First-principles data

When CdGaON (space group No. 29) is calculated with DFT (r2SCAN), the avg. Bader charge (Cd) is 1.15 e, the avg. Bader charge (Ga) is 1.71 e, the avg. Bader charge (O) is -1.28 e and the avg. Bader charge (N) is -1.59 e.

We ran DFT (r2SCAN) on La4MgCo (space group No. 216) and found that its avg. Bader charge (La) is 0.60 e, its avg. Bader charge (Mg) is -0.60 e and its avg. Bader charge (Co) is -1.65 e.

We ran DFT (r2SCAN) on La2Cu6P3 (space group No. 189) and found that its avg. Bader charge (La) is 1.55 e, its avg. Bader charge (Cu) is 0.03 e and its avg. Bader charge (P) is -1.09 e.

When Sr2Pd6GaP (space group No. 166) is calculated with DFT (r2SCAN), the avg. Bader charge (Sr) is 1.45 e, the avg. Bader charge (Pd) is -0.52 e, the avg. Bader charge (Ga) is 0.38 e and the avg. Bader charge (P) is -0.17 e.